{"formula": "Lu₂TaAlC₂", "sg": "P6₃/mmc", "xc": "r2SCAN", "unit cell volume [Å³]": 192.2, "number of atoms in the cell": 12, "volume per atom [Å³]": 16.02}